- orthorhombic PtTiSi2 (Pmn21): PET-MAD-S 1.6 (machine-learned potential) volume of the unit cell 123.6 Å³, number of formula units Z 2
- tetragonal BiPtMn (P42/mmc): MACE-MPA-0 (machine-learned potential) unit cell volume (6 atoms) 132.7 Å³
- SnTe3 (Pmmn): rev-vdW-DF2 volume of the conventional unit cell (Z = 2) 255.1 Å³
- monoclinic calcium peroxide (CaO2) (C2/c): r²SCAN conventional cell volume (12 atoms) 149.0 Å³